Calculated properties

Task: estimate the r²SCAN+U result for Rb3WI2F6 [#12].
Answer: magnitude of m_s(W) with SOC 0.41 Bohr magnetons and net spin magnetisation including spin-orbit coupling 0.93 μB per formula unit

Task: estimate the HSE06 with spin–orbit coupling result for electrons in Y2ZnSe4 [Fd-3m].
Answer: Seebeck coefficient at 900 K and a carrier concentration of 1e+18 cm⁻³ -438 μV/K, Seebeck coefficient at 900 K and a carrier concentration of 1e+19 cm⁻³ -255 μV/K and Seebeck coefficient at 900 K and a carrier concentration of 1e+20 cm⁻³ -100 μV/K

Task: estimate the r²SCAN result for Ca2PtO4 [#65].
Answer: lowest optical-branch frequency at the BZ center (negative for an imaginary mode) 120.8 cm^-1, orientationally averaged electronic relative permittivity ε_r,∞ 4.113 and zero-frequency electronic refractive index (directional average) 2.028

Task: estimate the r²SCAN+U+rVV10 result for Pb3VBr2Cl6 [#12].
Answer: electron effective mass m_e* at 16° to [10−1] 0.78 m0, m_e* along b 1.1 m0 and electron effective mass m_e* at 27° to [101] 1.9 m0

Task: estimate the r²SCAN+U result for SrNi2(AsO4)2 [R-3].
Answer: elastic constant C15 2.6 GPa

Q: What does r²SCAN give for V6RuGe [#200]?
A: The bulk modulus B_0 is 217 GPa.

Q: What does r²SCAN give for Hf3TiN4 [#166]?
A: The electrical resistivity of a square nanowire 8 nm wide at room temperature (r2SCAN) is 31.5 μΩ·cm.

Task: estimate the r²SCAN result for In4As3S [#121].
Answer: ρ (I ∥ a) at room temperature 44 μΩ·cm and ρ (I ∥ c) at room temperature 49 μΩ·cm